Simulation summary

Within DFT-r2SCAN, MnO3Sc [Cc, #9] is found to have a unit cell volume (Z = 4) of 217.2 Å³.
AuC2K [P4/mmm, #123] was studied in DFT-r2SCAN, where its volume of the unit cell equals 93.88 Å³ and its number of formula units Z equals 1.
Within PET-OMat-S (machine-learned potential), Ir [R-3m, #166] is found to have a unit cell volume (hexagonal axes) of 131.1 Å³, a number of atoms in the cell of 9 and a volume per atom of 14.56 Å³.
C4Si3Ti [R3m, #160] was studied in GFN1-xTB (tight binding), where its unit cell volume (hexagonal axes, 24 atoms) equals 270.8 Å³.